Calculated properties

[r2SCAN+rVV10] monoclinic IrSr3Ba [P21]: calculated SOC-corrected band gap = 0.00 eV